monoclinic Sr2Cu(BO3)2 (C2/m, No. 12)
functional: r2SCAN meta-GGA
conventional cell volume: 261.8 Å³
number of formula units Z: 2

orthorhombic lanthanum gold oxide (LaAuO2) (Pnnm, No. 58)
functional: r2SCAN meta-GGA
conventional cell volume: 136.3 Å³
number of atoms in the cell: 8

Ga3AlO6 (Cm)
functional: r2SCAN meta-GGA
conventional cell volume: 204.0 Å³
number of formula units Z: 2
volume per atom: 10.20 Å³

monoclinic Ga2AlAs2Sb (Cm, No. 8)
functional: PET-OMAD-S+D3(BJ) (machine-learned potential)
conventional cell volume (12 atoms): 285.9 Å³

orthorhombic lutetium tungsten boride (LuWB4) (Pbam, No. 55)
functional: HSE06 hybrid DFT
conventional cell volume: 245.8 Å³
number of atoms in the cell: 24

rhombohedral AuInSTe (R3m, No. 160)
functional: HSE06 hybrid DFT
conventional cell volume (hexagonal axes): 356.4 Å³
number of atoms in the cell: 12

tetragonal Y-Sc-Ni compound Y2Sc3Ni3 (P4/mmm, No. 123)
functional: r2SCAN meta-GGA
conventional cell volume (Z = 2): 320.3 Å³

monoclinic calcium sodium zirconium sulfide (CaNa2ZrS4) (Pc, No. 7)
functional: DFT (PBEsol)
conventional cell volume: 333.8 Å³
number of formula units Z: 2

monoclinic lithium cobalt oxide (Li3Co5O10) (C2/c, No. 15)
functional: r2SCAN+U
conventional cell volume (72 atoms): 671.0 Å³
volume per atom: 9.320 Å³

PbMg2Zn7SnTeO16 (C2221)
functional: r2SCAN meta-GGA
conventional cell volume (Z = 4): 1288 Å³

Sr2SiGeS6 (Fm-3m)
functional: SevenNet-l3i5 (machine-learned potential)
conventional cell volume: 893.5 Å³
number of formula units Z: 4

tetragonal sodium gold iodide (Na3Au2I) (P4/mmm, No. 123)
functional: vdW-DF3-opt1
conventional cell volume: 146.2 Å³
number of atoms in the cell: 6

orthorhombic Cs2ZnGe3Te8 (P212121, No. 19)
functional: RPBE
remark: it relaxed far from the starting structure
conventional cell volume: 2719 Å³
number of formula units Z: 4

orthorhombic Mo2S3Se (Imm2, No. 44)
functional: rev-vdW-DF2
conventional cell volume: 444.4 Å³
number of formula units Z: 4

orthorhombic Zr-Ag-Au-Al compound Zr3AgAu5Al3 (Imm2, No. 44)
functional: HSE06 hybrid DFT
conventional cell volume (24 atoms): 433.2 Å³
volume per atom: 18.05 Å³

orthorhombic ZnSeO3 (Pbca, No. 61)
functional: rVV10
conventional cell volume: 550.8 Å³
number of formula units Z: 8
volume per atom: 13.77 Å³

hexagonal Hf-Ir-In compound Hf3Ir2In3 (P-62m, No. 189)
functional: r2SCAN meta-GGA
conventional cell volume: 157.6 Å³
number of formula units Z: 1

rhombohedral yttrium scandium aluminum nitride (YSc2AlN4) (R-3m, No. 166)
functional: PET-OMat-S (machine-learned potential)
conventional cell volume (hexagonal axes): 276.9 Å³
number of atoms in the cell: 24
volume per atom: 11.54 Å³

rhombohedral Pd-Al compound PdAl (R-3m, No. 166)
functional: DFT (PBEsol)
conventional cell volume (hexagonal axes, 6 atoms): 86.91 Å³

hexagonal molybdenum nitride (MoN2) (P63/mmc, No. 194)
functional: PW91
conventional cell volume (Z = 2): 57.20 Å³

rhombohedral copper bismuth telluride (CuBiTe2) (R3m, No. 160)
functional: AM05
conventional cell volume (hexagonal axes): 393.3 Å³
number of atoms in the cell: 12
volume per atom: 32.78 Å³

orthorhombic Hf3ScGe4Sb4 (Pmm2, No. 25)
functional: PET-OMat-S (machine-learned potential)
conventional cell volume: 254.2 Å³
number of formula units Z: 1
volume per atom: 21.18 Å³

hexagonal lanthanum platinum arsenide (LaPtAs) (P-6m2, No. 187)
functional: PBEsol+SOC
conventional cell volume (3 atoms): 65.48 Å³
volume per atom: 21.83 Å³

HgZn3S2Se2 (Pmm2)
functional: r2SCAN meta-GGA
conventional cell volume: 180.9 Å³
number of atoms in the cell: 8